DFT results

Formula  Space group  System  Functional  Remark  Result  experiment
LaCoB  P4/nmm, #129  -  r2SCAN+rVV10  -  absorption of a small sphere in water (400 to 700 nm) 19 μm²/μm³; absorption of a small sphere in water (700 to 1350 nm) 6.7 μm²/μm³  -
K2SrZn2H8  R-3m  -  DFT-r2SCAN  -  electron density of states mass 1.5 m_e; effective density of conduction states at 300 K 4.5e+19 per cm³; distance to the next conduction band 0.00 eV; hole mass 2.0 m_e; hole density of states mass 9.6 m_e; effective density of valence states at 300 K 7.4e+20 per cm³  -
glassy 67ZnO–20WO$_3$–13GeO$_2$ (mol%)  -  -  r2SCAN+rVV10  a learned potential made the glass  density 5.78 g/cm³  -
Tl$_2$BaIrO$_6$  Pmn2$_1$, #31  -  DFT-r2SCAN  -  field gradient Vzz (Tl) -15.2 ×10²¹ V/m²; field gradient's asymmetry (Tl) 0.17; field gradient Vzz (Ba) -17.7 ×10²¹ V/m²; field gradient's asymmetry (Ba) 0.56; quadrupole coupling size (Ba) 101 MHz; highest NQR line (Ba) 53.2 MHz  -
Ni3Al2  P63/mmc  -  DFT-r2SCAN  -  colour CIELAB (L*) 84; colour CIELAB (a*) 2; colour CIELAB (b*) 7; colour CIELAB (C*) 7  -
BaCu$_6$As$_4$  I4/mmm, #139  -  DFT-r2SCAN  -  electrons per atom (filled shells, As 4p) 4.3; band centre from the Fermi level (filled shells, As 4p) -3.47 eV  -
Au$_4$AgZn$_2$Al  R-3m, #166  neutral gold-on-silver antisite defect, relative to the pure elements, supercell of 32 atoms  DFT-PBEsol  -  defect formation energy 0.08 eV  -
PrSc(BO$_3$)$_2$  R-3, #148  -  r2SCAN shifted to the HSE06 gap  -  refractive index at long wavelengths 1.79; electronic permittivity 3.21; refractive index at 589 nm 1.81; birefringence at long wavelengths 0.060; birefringence at 589 nm 0.062; Abbe number 53  -
Zn$_3$CdO$_2$S$_2$  C2, #5  (001) plane strained biaxially by +3%  OFR2  -  energy relative to the unstrained cell 9.542 meV/atom; mean in-plane stress, positive in tension 3.199 GPa  -
CuC$_4$ONH$_7$Cl  C2/m, #12  -  r2SCAN+rVV10  without LO-TO splitting  top optical phonon 3145 cm⁻¹  -
NH$_4$BAsO$_4$F  Cc, #9  -  r2SCAN and r2SCAN+rVV10  signs depend on the cell's orientation  Pockels coefficient (r23) 0.97 pm/V; Pockels coefficient (r11) -0.56 pm/V; Pockels coefficient (r13) 0.55 pm/V; Pockels coefficient (r51) 0.46 pm/V  -
ZnPdPt2O6  Cmmm  at 300 K  DFT-r2SCAN  -  frequency below which heat is carried (50%) 63 cm-1; frequency below which heat is carried (90%) 217 cm-1  -
V$_2$WMo  Fm-3m, #225  -  DFT-HSE06  -  calculated band gap 0.00 eV  -
K$_3$CaHP$_2$O$_8$  C2/m, #12  -  DFT-r2SCAN  -  elastic constant (C44) 20.5 GPa; elastic constant (C55) 46.9 GPa; elastic constant (C66) 39.9 GPa; elastic constant (C15) 21.9 GPa; elastic constant (C25) -6.0 GPa; elastic constant (C35) 8.9 GPa  -
4H-SiC  -  (10-10) plane strained biaxially by +0.5%  DFT-HSE06  -  calculated band gap 3.09 eV  unstrained SiC (4H, P63mc): band gap 3.25 eV (indirect)
TaCo  R-3m, #166  -  DFT-r2SCAN  -  mean Bader charge (Ta) 0.68 e; mean Bader charge (Co) -0.68 e  -